Formula & Space group & Theory & Result \\
\hline
Ni2GeSi & P21/m & optB86b-vdW & conventional cell volume (8 atoms) 102.9 Å³; volume per atom 12.87 Å³ \\
Al$_{5}$As$_{3}$Se$_{3}$ & Pmm2 & r2SCAN+rVV10 & unit cell volume (Z = 1) 261.6 Å³ \\
Zn2SeCl2 & I-4m2 & r2SCAN+D4 & unit cell volume 704.7 Å³; number of formula units Z 6 \\
Ti$_{3}$ScN$_{5}$ & Cmcm & r²SCAN & unit cell volume (Z = 4) 367.6 Å³; volume per atom 10.21 Å³ \\
cubic ReO$_{3}$ & - & PBEsol & volume of the unit cell 52.57 Å³; number of atoms in the cell 4; volume per atom 13.14 Å³ \\
Mg$_{6}$TeSe$_{5}$ & C2/m & r²SCAN & unit cell volume 514.7 Å³; number of formula units Z 2 \\
CaV2O6 & C2/m & r²SCAN & cell volume 221.6 Å³; number of formula units Z 2 \\
PtRuSc$_{2}$ & Fm-3m & vdW-DF-C09 & volume of the unit cell (16 atoms) 263.0 Å³; volume per atom 16.44 Å³ \\